Simulation summary

Hg2 Pb3 S4 Se1 (R3m)
functional: PBEsol
unit cell volume (hexagonal axes): 717.5 Å³
number of formula units Z: 3